Calculated properties

K3Na2SnP3 [Cmce, no. 64], C at the P position, crystallographic site 8f, atomic coordinates (0, 0.2, 0.41)
functional: DD-RSH-CAM
transition level above valence band (+3/+2): 0.03 eV
transition level below conduction band (+3/+2): 2.23 eV
transition level above valence band (+2/+1): 0.36 eV
transition level below conduction band (+2/+1): 1.90 eV
transition level above valence band (+1/0): 0.67 eV
transition level below conduction band (+1/0): 1.59 eV

Cd8Te7Se [F-43m], Li on Cd's site, site 16e at 0.62 0.62 0.62
functional: HSE06
transition level above valence band (0/-1): 0.08 eV
transition level below conduction band (0/-1): 1.32 eV

MgGa2Se2S2 [R-3m, no. 166], Zn at the Ga position
functional: HSE06
transition level above valence band (+1/-1): 0.74 eV
transition level below conduction band (+1/-1): 1.64 eV

ZnAlAsS [R3m, no. 160], F at the S position
functional: HSE06
transition level above valence band (+1/-1): 1.75 eV
transition level below conduction band (+1/-1): 0.52 eV

PbUO2(SeO3)2 [Pmc21, no. 26], N at the O position, 4c site (0.35, 0.35, 0.61)
functional: HSE06
transition level above valence band (+3/+2): 0.57 eV
transition level below conduction band (+3/+2): 2.98 eV
transition level above valence band (0/-1): 1.57 eV
transition level below conduction band (0/-1): 1.98 eV

a-O60Y40, S at the O position, mean across sites
functional: r²SCAN
remark: the same calculation in HSE06 failed its lab check; a learned potential made the glass
transition level above valence band (+2/+1): 1.44 eV
transition level above valence band (+1/0): 0.39 eV
transition level above valence band (0/-1): 3.98 eV
transition level above valence band (+2/0): 0.92 eV

BiInSe3 [R3m, no. 160], H in an interstitial position
functional: DD-RSH-CAM
transition level above valence band (+1/0): 1.24 eV
transition level below conduction band (+1/0): 0.00 eV

La3CuGeSe7 [P63], Ge vacancy
functional: r²SCAN+rVV10 with HSE06 band edges
transition level above valence band (+2/+1): 0.55 eV
transition level below conduction band (+2/+1): 1.59 eV
transition level above valence band (+1/0): 0.85 eV
transition level below conduction band (+1/0): 1.29 eV
transition level above valence band (0/-2): 0.93 eV
transition level below conduction band (0/-2): 1.21 eV

AgGa2AsSe2 [I-4m2, no. 119], F at the Se position
functional: r²SCAN+rVV10 with HSE06 band edges
transition level above valence band (+1/-1): 0.41 eV
transition level below conduction band (+1/-1): 0.50 eV

MgZn2O3 [Imm2, no. 44], F at the O position, on the 2b lattice site at 0, 0.5, 0.74
functional: r²SCAN with HSE06 band edges
transition level above valence band (+1/0): 3.14 eV
transition level below conduction band (+1/0): 0.06 eV

Ba2MgGa2P4 [C2/m, no. 12], Mg antisite on the Ga site
functional: DD-RSH-CAM
transition level above valence band (+1/-1): 0.62 eV
transition level below conduction band (+1/-1): 0.35 eV

Ca4Al2Si2O11 [C2, no. 5], Al antisite on the Si site
functional: r²SCAN with HSE06 band edges
remark: further charges may be stable
transition level above valence band (0/-1): 1.09 eV
transition level below conduction band (0/-1): 5.48 eV